Simulation summary

* Nb2Ni [I4/mcm], temperature: 300: self-consistent phonons (a learned potential corrected by PBEsol, on DFT's structure as the potential relaxed it when warm) S_vib(300 K) from SCPH with a PBEsol-corrected MLIP 94.5 J/(mol K), SCPH phonon stabilisation temperature with an interatomic potential corrected to PBEsol 0.0 K
* PbBr2 [P21/m], temperature: 300: self-consistent phonons (a learned potential corrected by PBEsol, on DFT's structure as the potential relaxed it when warm) S_vib(300 K) from SCPH with a PBEsol-corrected MLIP 155.4 J/(mol K), SCPH phonon stabilisation temperature with an interatomic potential corrected to PBEsol 0.0 K; vs measured: PbBr2 (C23, Pnma): standard entropy = 161.4 J/(mol K) (298 K)
* ZrO2 [No. 62], temperature: 300: self-consistent phonons (a learned potential corrected by PBEsol, on DFT's structure as the potential relaxed it when warm) S_vib(300 K) from SCPH with a PBEsol-corrected MLIP 51.0 J/(mol K), SCPH phonon stabilisation temperature with an interatomic potential corrected to PBEsol 0.0 K; vs measured: ZrO2 (baddeleyite, P21/c): standard entropy = 50.36 J/(mol K) (298.15 K)